First-principles data

* glassy SiO2-GeO2-ZrO2 (25 mol% GeO2 and 12 mol% ZrO2, balance SiO2): r2SCAN+rVV10 (remark: a learned potential made the glass; the cells have voids) density 2.91 g/cm³
* AlGaN2 (P3m1), 3/3 SL: r²SCAN density 4.754 g/cm³, mean distance to the nearest neighbour 1.909 Å, lattice constant a 3.145 Å, lattice constant c 15.26 Å, mean distance from Al to its 4 nearest neighbours 1.903 Å, mean distance from Ga to its 4 nearest neighbours 1.937 Å
* ScAlB4 (Cmmm): r2SCAN+rVV10 density 3.42 g/cm³, energy above competing phases 6 meV/atom, cohesive energy 6.07 eV/atom, states at Fermi level 0.14 per eV per atom
* SrPt3Si (P4mm): GGA-PBEsol density 12.72 g/cm³, energy above competing phases -1 meV/atom, states at Fermi level 0.19 per eV per atom
* low-temperature clinopyroxene LiCrSi2O6: r2SCAN+U density 3.47 g/cm³, energy above competing phases -10 meV/atom
* MnCd (Pm-3m): r²SCAN density 7.65 g/cm³, energy above competing phases 72 meV/atom, cohesive energy 2.08 eV/atom, states at Fermi level 0.43 per eV per atom
* SrSnNbN3 (P21/c): r²SCAN density 5.77 g/cm³, energy above competing phases -6 meV/atom, cohesive energy 5.20 eV/atom
* AcI3 (actinium triiodide) (Cmcm): r2SCAN+rVV10 density 6.12 g/cm³, energy above competing phases 6 meV/atom, cohesive energy 3.89 eV/atom
* NaMn(SeO4)2 (C2/m): r²SCAN density 3.83 g/cm³, energy above competing phases 54 meV/atom, cohesive energy 3.86 eV/atom
* ScAl13N14 (P3): r²SCAN density 3.30 g/cm³, energy above competing phases 38 meV/atom, cohesive energy 5.84 eV/atom
* melt-quenched amorphous Ni85W8Zr7: r²SCAN (remark: a learned potential made the glass) density 10.026 g/cm³, formation energy -0.005 eV/atom
* Pd6Zn2B (R-3): r²SCAN density 10.26 g/cm³, energy above competing phases -1 meV/atom, cohesive energy 4.16 eV/atom, states at Fermi level 0.25 per eV per atom